First-principles data

formula, symmetry, method, result
Al3W, I4/mmm, PET-OMAD-S (machine-learned potential), conventional cell volume (Z = 2) 119.1 Å³; volume per atom 14.89 Å³
Mo11W5, Pm, DFT (r2SCAN), conventional cell volume 251.5 Å³; number of formula units Z 1
Na2O, Fm-3m, MACE-MPA-0 (machine-learned potential), conventional cell volume (12 atoms) 174.7 Å³; volume per atom 14.56 Å³
Cd2MgSe3, Cmc21, DFT (r2SCAN), conventional cell volume (24 atoms) 671.5 Å³
Si2CN4, Aea2, DFT (PBEsol), conventional cell volume 374.3 Å³; number of atoms in the cell 28; volume per atom 13.37 Å³
Ca12Pd6Bi, Im-3, DFT (r2SCAN), conventional cell volume 1092 Å³; number of atoms in the cell 38
CaAgPb, P-6m2, DFT (r2SCAN), conventional cell volume (3 atoms) 77.31 Å³
NiGdCdGe2, F222, DFT (PBEsol), conventional cell volume (Z = 4) 362.0 Å³
ordered Ge0.375Si0.625C, P3m1, r2SCAN+rVV10, conventional cell volume 187.4 Å³; number of atoms in the cell 16
FeCo3, Pm-3m, optB88-vdW, conventional cell volume (4 atoms) 44.16 Å³
Cu2BeGeTe4, I-4, DFT (LDA), conventional cell volume 386.4 Å³; number of atoms in the cell 16; volume per atom 24.15 Å³
ScGaBiAlO6, R3, MACE-MPA-0 (machine-learned potential), conventional cell volume (hexagonal axes) 339.4 Å³; number of formula units Z 3